{"compound": "monoclinic Ca2NbVO6 (calcium niobium vanadium oxide)", "space_group": "P21/c, no. 14", "method": "r2SCAN+U", "field gradient Vzz (Ca) [×10²¹ V/m²]": -2.04, "field gradient's asymmetry (Ca)": 0.25, "quadrupole coupling size (Ca) [MHz]": 2.02, "highest NQR line (Ca) [MHz]": 0.429, "field gradient Vzz (Nb) [×10²¹ V/m²]": -4.52, "field gradient's asymmetry (Nb)": 0.62}
{"compound": "rhombohedral Ba2FeWO6 (barium iron tungsten oxide)", "space_group": "R-3m, no. 166", "method": "r2SCAN+U", "field gradient Vzz (Fe) [×10²¹ V/m²]": -17.5, "field gradient's asymmetry (Fe)": 0.02}
{"compound": "monoclinic K2Li2HfS4 (potassium lithium hafnium sulfide)", "space_group": "C2/m, no. 12", "method": "DFT-r2SCAN", "field gradient Vzz (K) [×10²¹ V/m²]": -1.26, "field gradient's asymmetry (K)": 0.14, "quadrupole coupling size (K) [MHz]": 1.84, "highest NQR line (K) [MHz]": 0.923, "field gradient Vzz (Li) [×10²¹ V/m²]": -0.035, "field gradient's asymmetry (Li)": 0.77}
{"compound": "monoclinic C12H8Ag2N8O6", "space_group": "C2/c, no. 15", "method": "r2SCAN+rVV10", "field gradient Vzz (Ag) [×10²¹ V/m²]": 12.4, "field gradient's asymmetry (Ag)": 0.95}
{"compound": "monoclinic Ba2UNpS6 (barium uranium neptunium sulfide)", "space_group": "P21/c, no. 14", "method": "r2SCAN+rVV10", "field gradient Vzz (Ba) [×10²¹ V/m²]": -4.45, "field gradient's asymmetry (Ba)": 0.25, "quadrupole coupling size (Ba) [MHz]": 25.4, "highest NQR line (Ba) [MHz]": 12.8}
{"compound": "hexagonal Y3CoAlS7 (yttrium cobalt aluminum sulfide)", "space_group": "P63, no. 173", "method": "DFT-r2SCAN", "field gradient Vzz (Al) [×10²¹ V/m²]": -0.24, "field gradient's asymmetry (Al)": 0.00, "quadrupole coupling size (Al) [MHz]": 0.857, "highest NQR line (Al) [MHz]": 0.257}
{"compound": "Ba2Sr6Ir", "space_group": "Fm-3m", "method": "DFT-r2SCAN", "field gradient Vzz (Ba) [×10²¹ V/m²]": 0.00, "field gradient Vzz (Sr) [×10²¹ V/m²]": -3.86, "field gradient's asymmetry (Sr)": 0.00, "quadrupole coupling size (Sr) [MHz]": 28.5, "highest NQR line (Sr) [MHz]": 4.75, "field gradient Vzz (Ir) [×10²¹ V/m²]": 0.00}
{"compound": "Tl3InCl6", "space_group": "P42/m", "method": "r2SCAN+rVV10", "field gradient Vzz (In) [×10²¹ V/m²]": -1.13, "field gradient's asymmetry (In)": 0.03, "quadrupole coupling size (In) [MHz]": 21.1, "highest NQR line (In) [MHz]": 3.52}
{"compound": "(NH4)2TiF6", "space_group": "P-3m1", "method": "r2SCAN+rVV10", "field gradient Vzz (N) [×10²¹ V/m²]": 0.42, "field gradient's asymmetry (N)": 0.00, "quadrupole coupling size (N) [MHz]": 0.208, "highest NQR line (N) [MHz]": 0.156, "field gradient Vzz (Ti) [×10²¹ V/m²]": 0.67, "field gradient's asymmetry (Ti)": 0.00}
{"compound": "inverse spinel nickel manganite", "space_group": "Imma, no. 74", "method": "r2SCAN+U", "field gradient Vzz (Ni) [×10²¹ V/m²]": 5.20, "field gradient's asymmetry (Ni)": 0.07, "quadrupole coupling size (Ni) [MHz]": 20.4, "highest NQR line (Ni) [MHz]": 10.2}
{"compound": "orthorhombic intermetallic YMgRh", "space_group": "Pnma, no. 62", "method": "DFT-r2SCAN", "field gradient Vzz (Y) [×10²¹ V/m²]": 3.50, "field gradient's asymmetry (Y)": 0.14, "field gradient Vzz (Mg) [×10²¹ V/m²]": -0.67, "field gradient's asymmetry (Mg)": 0.16, "quadrupole coupling size (Mg) [MHz]": 3.21, "highest NQR line (Mg) [MHz]": 0.958}
{"compound": "triclinic C16H19ClO2S", "space_group": "P-1, no. 2", "method": "r2SCAN+rVV10", "field gradient Vzz (S) [×10²¹ V/m²]": -19.2, "field gradient's asymmetry (S)": 0.34, "quadrupole coupling size (S) [MHz]": 32.2, "highest NQR line (S) [MHz]": 16.4, "field gradient Vzz (Cl) [×10²¹ V/m²]": 34.9, "field gradient's asymmetry (Cl)": 0.08}
{"compound": "NiFe2I6Br2", "space_group": "P-3", "method": "r2SCAN+U+rVV10", "field gradient Vzz (I) [×10²¹ V/m²]": 38.7, "field gradient's asymmetry (I)": 0.79, "quadrupole coupling size (I) [MHz]": 643, "highest NQR line (I) [MHz]": 176, "field gradient Vzz (Br) [×10²¹ V/m²]": 21.1, "field gradient's asymmetry (Br)": 0.00}
{"compound": "tetragonal intermetallic Mn2FeIr", "space_group": "I-4m2, no. 119", "method": "DFT-r2SCAN", "field gradient Vzz (Fe) [×10²¹ V/m²]": -4.75, "field gradient's asymmetry (Fe)": 0.00}
{"compound": "Li2TlPSe4", "space_group": "I-42m", "method": "r2SCAN+rVV10", "field gradient Vzz (P) [×10²¹ V/m²]": -0.36, "field gradient's asymmetry (P)": 0.00, "field gradient Vzz (Se) [×10²¹ V/m²]": 46.7, "field gradient's asymmetry (Se)": 0.05}
{"compound": "monoclinic intermetallic Ag6Ga5Al", "space_group": "C2/m, no. 12", "method": "DFT-r2SCAN", "field gradient Vzz (Al) [×10²¹ V/m²]": -1.93, "field gradient's asymmetry (Al)": 0.34, "quadrupole coupling size (Al) [MHz]": 6.83, "highest NQR line (Al) [MHz]": 2.00}
{"compound": "monoclinic germylrubidium (RbGeH3)", "space_group": "P21/m, no. 11", "method": "DFT-r2SCAN", "field gradient Vzz (Rb) [×10²¹ V/m²]": -1.33, "field gradient's asymmetry (Rb)": 0.05, "quadrupole coupling size (Rb) [MHz]": 4.30, "highest NQR line (Rb) [MHz]": 2.15, "field gradient Vzz (Ge) [×10²¹ V/m²]": -14.5, "field gradient's asymmetry (Ge)": 0.07}
{"compound": "tetragonal intermetallic Mn2NiPd9", "space_group": "P4/mmm, no. 123", "method": "DFT-r2SCAN", "field gradient Vzz (Mn) [×10²¹ V/m²]": -0.09, "field gradient's asymmetry (Mn)": 0.00, "quadrupole coupling size (Mn) [MHz]": 0.685, "highest NQR line (Mn) [MHz]": 0.206, "field gradient Vzz (Ni) [×10²¹ V/m²]": 4.14, "field gradient's asymmetry (Ni)": 0.00}
{"compound": "Ni5Cu4", "space_group": "I4/mmm", "method": "DFT-r2SCAN", "field gradient Vzz (Cu) [×10²¹ V/m²]": 0.16, "field gradient's asymmetry (Cu)": 0.12, "quadrupole coupling size (Cu) [MHz]": 0.840, "highest NQR line (Cu) [MHz]": 0.421}
{"compound": "monoclinic C22H17N", "space_group": "C2, no. 5", "method": "r2SCAN+rVV10", "field gradient Vzz (N) [×10²¹ V/m²]": -6.58, "field gradient's asymmetry (N)": 0.07, "quadrupole coupling size (N) [MHz]": 3.25, "highest NQR line (N) [MHz]": 2.50}